Computed values

- Fe6Ge2B in P-62m: r²SCAN largest atomic moment 2.51 μB, magnetisation 1.56 T, size of the spin polarisation at Fermi level 72 %, lead of parallel spins over the best other order 38 meV per magnetic atom
- Ti2AlN in P63/mmc: PW91 volume 13.3 Å³/atom